DFT results

formula & symmetry & theory & permittivity at 633 nm (ε1) & permittivity at 633 nm (ε2) \\
\hline
Ni$_7$Sn$_3$ & No. 12 & DFT (r2SCAN) & -7.1 & 16 \\
Fe4Ni5 & I4/mmm & DFT (r2SCAN) & -3.9 & 27 \\
Sc$_4$RhPd$_2$Au & No. 166 & DFT (r2SCAN) & -4.2 & 7.8 \\
LaAg5 & P6/mmm & DFT (r2SCAN) & -12 & 12 \\
CaMnN$_3$ & No. 63 & DFT (r2SCAN) & 4.7 & 15 \\
CuGaAl$_4$ & No. 141 & DFT (r2SCAN) & 27 & 20 \\
CaIrZn$_3$ & No. 129 & DFT (r2SCAN) & -5.5 & 25 \\
Hf$_2$Ni$_2$Sn & No. 127 & DFT (r2SCAN) & 6.7 & 23 \\
SrSc2Pt3 & P4/mmm & DFT (r2SCAN) & -6.8 & 13 \\
CuPdSe$_2$ & No. 53 & DFT (r2SCAN) & 2.8 & 13 \\
Y$_3$Ni$_4$Si$_4$ & No. 71 & DFT (r2SCAN) & 5.9 & 17 \\
SrPdAl$_6$ & No. 123 & DFT (r2SCAN) & 3.9 & 19 \\